Calculated properties

1. W3CrB2 in Fmm2: r2SCAN abs(CQ) for B 1.19 MHz, highest pure quadrupole resonance frequency of boron 0.599 MHz
2. Bi₃ScBa in #57: r2SCAN+rVV10 abs(CQ) for Sc 8.37 MHz, highest pure quadrupole resonance frequency of scandium 1.61 MHz